formula	symmetry	theory	result
Hf2CoB2	Cmmm	r2SCAN	quadrupole coupling size (Co) 6.28 MHz; highest NQR line (Co) 1.30 MHz; field gradient Vzz (B) 0.27 ×10²¹ V/m²; field gradient's asymmetry (B) 0.36; quadrupole coupling size (B) 0.262 MHz; highest NQR line (B) 0.134 MHz
Na2PbPuF8	Pmmm	r2SCAN	volume 15 Å³/atom